Computed values

Calculations on Ag2CuPdBr6 (space group P1) with r2SCAN+rVV10 yield an electron m* at 13° relative to [1−1−1] of 4.9 m₀ and an effective mass of electrons at an angle of 16° to the crystallographic b axis of 9.0 m₀.
With PET-OMat-S (machine-learned potential), we obtain for WPtGe (space group P4/nmm, #129) a lowest Γ-point phonon frequency excluding acoustic modes (imaginary reported as negative) of 23.48 cm⁻¹.
Calculations on HfZrO4 (HZO) (space group P21/m, #11) (on the lattice of HfTiO4) with HSE yield a calculated Eg^dir of 6.398 eV.
Calculations on KLiMg2Bi2 (space group P4mm, #99) with r²SCAN yield a volumetric mass density of 4.485 g/cm³, a mean nearest-neighbour distance of 3.086 Å, a cell parameter a of 4.683 Å, a c of 8.655 Å and a ⟨d⟩ from the Li site to its 9 NNs of 3.340 Å.
With DFT-LDA, we obtain for In2GaAlSb4 (space group Amm2, #38) a volume of 31 Å³/atom.
With r2SCAN+rVV10, we obtain for F-43m GaP(100) on Pnma Ba3GeO(010) a work of separation W_sep of 1.35 J/m² and a shortest interfacial contact distance of 1.84 Å.
With r²SCAN, we obtain for ZnSc4N2S (space group P-6m2, #187) a minimum scandium–nitrogen bond distance d_min of 2.23 Å, a minimum scandium–sulfur bond distance d_min of 2.60 Å and a minimum zinc–scandium bond distance d_min of 2.92 Å.
With r²SCAN, we obtain for La2ZnIrO6 (space group R-3) a compression modulus of 171 GPa.